Calculated properties

Calculations on KN2Ta in I-42d, no. 122 with DFT (r2SCAN) yield a shear modulus of 30 GPa and a Young's modulus (Y) of 76 GPa. With DFT (r2SCAN), we obtain for HoIrSb in P-62m a shear modulus of 60 GPa and a Young's modulus (Y) of 157 GPa. Calculations on CdGa4SSb4 in R3m, no. 160 with r²SCAN+rVV10 yield a shear modulus of 31 GPa and a Young's modulus (Y) of 78 GPa. With DFT (r2SCAN), we obtain for Rb4MgF6 in R-3c a shear modulus of 17.2 GPa, a Young's modulus (Y) of 43.5 GPa, a Poisson's ratio of 0.27, a mass density of 3.85 g/cc, a modulus of hydrostatic compression of 30.8 GPa and an A^U of 0.36. Calculations on C2InNb4Sb in P-6m2, no. 187 with DFT (r2SCAN) yield a shear modulus of 97.5 GPa, a Young's modulus (Y) of 246 GPa, a Poisson's ratio of 0.26, a mass density of 8.26 g/cc, a modulus of hydrostatic compression of 171 GPa and an A^U of 0.11. Calculations on Fe5Rh3 in Im-3m, no. 229 with DFT (r2SCAN) yield a shear modulus of 105 GPa, a Young's modulus (Y) of 269 GPa, a Poisson's ratio of 0.29, a mass density of 9.35 g/cc, a modulus of hydrostatic compression of 209 GPa and an A^U of 0.22. Calculations on LiGaAl2As2Se2 in Pmc21 with DFT (r2SCAN) yield a shear modulus of 28 GPa and a Young's modulus (Y) of 71 GPa. With DFT (r2SCAN), we obtain for RhTi4S8 in C2/m a shear modulus of 49.5 GPa, a Young's modulus (Y) of 122 GPa, a Poisson's ratio of 0.24, a mass density of 3.96 g/cc, a modulus of hydrostatic compression of 76.5 GPa and an A^U of 0.25. Calculations on As4Sc5Se in Immm, no. 71 with DFT (r2SCAN) yield a shear modulus of 63 GPa and a Young's modulus (Y) of 154 GPa. Calculations on monoclinic Ge2LaPt2 in P21/c, no. 14 with DFT (r2SCAN) yield a shear modulus of 50.5 GPa, a Young's modulus (Y) of 135 GPa, a Poisson's ratio of 0.33, a mass density of 11.5 g/cc, a modulus of hydrostatic compression of 136 GPa and an A^U of 0.24. With r²SCAN+U, we obtain for AgCoIrO6 in P-31c, no. 163 a shear modulus of 37.1 GPa, a Young's modulus (Y) of 101 GPa, a Poisson's ratio of 0.35, a mass density of 7.67 g/cc, a modulus of hydrostatic compression of 99.8 GPa and an A^U of 3.6. With DFT (r2SCAN), we obtain for Ti2V2Co in I4/mmm a shear modulus of 63.4 GPa, a Young's modulus (Y) of 168 GPa, a Poisson's ratio of 0.32, a mass density of 6.12 g/cc, a modulus of hydrostatic compression of 158 GPa and an A^U of 0.22. Calculations on Sr5Al5Si in P-6m2 with DFT (r2SCAN) yield a shear modulus of 23.3 GPa, a Young's modulus (Y) of 58.4 GPa, a Poisson's ratio of 0.25, a mass density of 3.25 g/cc, a modulus of hydrostatic compression of 39.5 GPa and an A^U of 0.02. Calculations on Y4MgAg5 in P4/mmm with DFT (r2SCAN) yield a shear modulus of 28.0 GPa, a Young's modulus (Y) of 74.0 GPa, a Poisson's ratio of 0.32, a mass density of 6.70 g/cc, a modulus of hydrostatic compression of 70.1 GPa and an A^U of 0.21. With r²SCAN+rVV10, we obtain for C11H10Cu2I2N2S in P-1, no. 2 a shear modulus of 6.8 GPa, a Young's modulus (Y) of 18.1 GPa, a Poisson's ratio of 0.33, a mass density of 2.76 g/cc, a modulus of hydrostatic compression of 15.3 GPa and an A^U of 4.8. With DFT (r2SCAN), we obtain for Cu6Sn5Y3 in Immm, no. 71 a shear modulus of 52.4 GPa, a Young's modulus (Y) of 133 GPa, a Poisson's ratio of 0.26, a mass density of 7.64 g/cc, a modulus of hydrostatic compression of 93.5 GPa and an A^U of 0.17. With DFT (r2SCAN), we obtain for BaCN2 in R-3c a shear modulus of 9 GPa and a Young's modulus (Y) of 25 GPa.